First-principles data

- Co1 O4 Rh1 [P2/m]: rVV10 (remark: doubtful) unit cell volume 65.85 Å³, number of atoms in the cell 6
- Sb8 Se3 Te3 [C2/m]: PBE unit cell volume 874.3 Å³, number of formula units Z 2, volume per atom 31.22 Å³
- Al4 As2 P1 Sb1 [Cm]: PBE+D3(BJ) unit cell volume 377.7 Å³, number of formula units Z 2
- C3 Hf1 Ti1 W1 [Imm2]: PBEsol unit cell volume 128.2 Å³, number of atoms in the cell 12
- Ag2 Y3 Zn1 [P$\bar{3}$m1]: LDA unit cell volume (Z = 1) 129.0 Å³
- Hf3 N4 Zr1 [P$\bar{6}$m2]: r2SCAN unit cell volume 94.00 Å³, number of formula units Z 1, volume per atom 11.75 Å³
- Ba1 Ir1 P1 [P2$_{1}$3]: r2SCAN unit cell volume 274.7 Å³, number of formula units Z 4
- layered hexagonal ScN: PBEsol unit cell volume (4 atoms) 52.54 Å³, volume per atom 13.14 Å³
- Cr1 O4 Tl3 [Imm2]: r2SCAN+U unit cell volume (16 atoms) 308.8 Å³
- Al1 Ga1 N4 Sc2 [P2/m]: PET-OMat-S (machine-learned potential) unit cell volume 82.60 Å³, number of formula units Z 1
- N2 W1 Zn1 [P6$_{3}$/mmc]: r2SCAN unit cell volume 79.14 Å³, number of atoms in the cell 8, volume per atom 9.893 Å³
- B1 Bi1 [P$\bar{1}$]: r2SCAN+rVV10 unit cell volume 1572 Å³, number of formula units Z 36
- CuAu-ordered In$_{0.5}$Ga$_{0.5}$P [P$\bar{4}$m2]: GFN1-xTB (tight binding) unit cell volume (4 atoms) 96.26 Å³
- Se1 Sn1 [F$\bar{4}$3m]: PBEsol unit cell volume (Z = 4) 294.9 Å³, volume per atom 36.86 Å³
- Hf2Zr7 [P-62m]: PBEsol unit cell volume (9 atoms) 199.5 Å³
- Ru1 Ti2 [P4/mmm]: r2SCAN+rVV10 unit cell volume 91.33 Å³, number of formula units Z 2